Simulation summary

AlInSe3 (R-3, no. 148)
functional: PET-OMAD-S (machine-learned potential)
volume of the conventional unit cell (hexagonal axes): 683.9 Å³
number of formula units Z: 6